Computed values

1. tetragonal antimonyl chloride in P4/nmm: SCAN+rVV10 unit cell volume (Z = 2) 105.4 Å³
2. rhombohedral VCo2Pt in R-3m: DFT (r2SCAN) conventional cell volume (hexagonal axes) 450.0 Å³, number of atoms in the cell 36
3. tetragonal LiNi2N in P4/mmm: DFT (r2SCAN) volume of the unit cell 53.08 Å³, number of atoms in the cell 4, volume per atom 13.27 Å³
4. VCo2Zn in P4/mmm: r2SCAN-L unit cell volume (4 atoms) 46.58 Å³
5. rhombohedral Y2CoNi3 in R-3m: DFT (r2SCAN) unit cell volume (hexagonal axes, Z = 3) 273.8 Å³
6. tetragonal CaMg2Pt2 in I4/mmm: DFT (r2SCAN) unit-cell volume (10 atoms) 204.6 Å³, volume per atom 20.46 Å³
7. rhombohedral In2NP in R3m: DFT (PBEsol) cell volume (hexagonal axes) 481.9 Å³, number of atoms in the cell 24
8. rhombohedral NaYIn2Br6 in R3: PET-OMat-S (machine-learned potential) conventional cell volume (hexagonal axes) 1088 Å³, number of formula units Z 3, volume per atom 36.28 Å³
9. orthorhombic Ta2Ru3Pd3 in Pmmm: DFT (r2SCAN) cell volume 118.2 Å³, number of atoms in the cell 8
10. cubic V3P in Pm-3n: HISS unit-cell volume 94.82 Å³, number of atoms in the cell 8
11. tetragonal BaSrZr2O6 in P4/mmm: LAK volume of the unit cell 149.1 Å³, number of formula units Z 1
12. Ca3Y2O6 in P-3m1: DFT (r2SCAN) cell volume 152.9 Å³, number of atoms in the cell 11